Simulation summary

Within r2SCAN meta-GGA, SnPb4S2Se3 (Imm2, No. 44) (remark: doubtful) is found to have a hole conductivity effective mass (directional harmonic mean) of 0.115 m₀.

Within r2SCAN meta-GGA, YZn4 (I4/mmm, No. 139) is found to have a Fermi-level density of states of 0.23 per eV per atom.

The (01-12) surface plane of Mn2Co3Al (P-3m1, No. 164) was studied in r2SCAN meta-GGA, where its vacuum work function equals 4.0 eV.

Within r2SCAN+rVV10, KNb2Cl11 (P-1, No. 2) is found to have a stiffness matrix element C24 of 1.7 GPa, a stiffness matrix element C25 of -1.2 GPa, a stiffness matrix element C26 of -0.2 GPa, a stiffness matrix element C34 of 0.6 GPa, a stiffness matrix element C35 of 1.3 GPa and a stiffness matrix element C36 of 2.7 GPa.

Within r2SCAN meta-GGA, Sr2Rh5Si4 (Fmmm) is found to have a plasma frequency of 3.96 eV, a root-mean-square Fermi velocity of 4.72 ×10⁵ m/s, a ρ0λ product of 16.3 ×10⁻¹⁶ Ω m², a minimum plasma energy ħω_p of 2.57 eV, a ħω_p (max) of 5.72 eV and a ρλ along the most favorable axis of 8.78 ×10⁻¹⁶ Ω m².

Within PBE0, germanium tetrafluoride (GeF4) (Fdd2, No. 43) is found to have a theoretical Eg^dir of 8.679 eV.

Within r2SCAN meta-GGA, a disordered solid solution of GaxAl1−xAs (x = 0.636) (F-43m, No. 216) is found to have an enthalpy of mixing of 3.1 meV per atom, an interaction parameter Ω of 0.026 eV per shared site, a calculated density of 4.70 g cm⁻³ and a relative excess volume V^E/V_Vegard of 0.0 %.

A complex of an interstitial H atom and an interstitial H atom (H_i–H_i) in rhombohedral LAO (R-3c, No. 167) was studied in HSE06 hybrid DFT, where its binding energy Eb (neutral pair from neutral constituents, energy cost of separating the pair) equals 4.01 eV.

A (100) film of Sr2ZnPAs (about 14 Å thick (on the ordered crystal's own axes)) was studied in HSE06 hybrid DFT, where its E_vac − E_CBM equals 2.3 eV.

PtGeS4 (C2/m) (at 600 K) was studied in r2SCAN+rVV10, where its lattice component of thermal conductivity (κl) equals 11 W/mK, its phonon thermal conductivity of the isotopically pure crystal equals 11 W/mK, its phonon thermal conductivity for a grain size of 100 nm equals 6.8 W/mK, its lattice component of thermal diffusivity equals 5.3 mm²/s, its volumetric heat capacity at constant volume equals 2.05 MJ/(m³ K) and its heat-capacity-weighted phonon–phonon linewidth in per cent of frequency equals 1.6.

NaCl-type erbium phosphide was studied in HSE06 hybrid DFT, where its S (undoped, τ ∝ 1/DOS, 300 K) equals -7 μV K⁻¹, its S (undoped, τ ∝ 1/DOS, 600 K) equals -11 μV K⁻¹ and its S (undoped, τ ∝ 1/DOS, 900 K) equals -14 μV K⁻¹.

RbKPuF6 (P-31c) was studied in r2SCAN meta-GGA, where its Pu–F nearest-neighbor distance equals 2.16 angstrom, its K–F nearest-neighbor distance equals 2.66 angstrom and its Rb–F nearest-neighbor distance equals 2.83 angstrom.